{"formula": "monoclinic B3 Ti1", "sg": "C2/m, monoclinic", "xc": "DFT (PBEsol)", "volume of the conventional unit cell (16 atoms) [Å³]": 133.3}
{"formula": "ZnCoGe2O6", "sg": "P21/c", "xc": "r2SCAN+U", "volume of the conventional unit cell [Å³]": 463.6, "number of atoms in the cell": 40}
{"formula": "BiVN2F2", "sg": "Cmmm", "xc": "DFT (PBE)", "volume of the conventional unit cell (12 atoms) [Å³]": 169.0}
{"formula": "monoclinic Cd1 K4 Pb1 Sn1 Zn1", "sg": "Cm, monoclinic", "xc": "r2SCAN meta-GGA", "volume of the conventional unit cell (16 atoms) [Å³]": 587.8, "volume per atom [Å³]": 36.74}